formula	space group	system	functional	lowest direct QP gap from one-shot GW starting from HSE06 [eV]	E_g^dir − E_g (HSE06+G0W0) [eV]
Rb10MoAs14O2S2I2	P1	start: HSE06	G0W0 from HSE06	2.23	0.00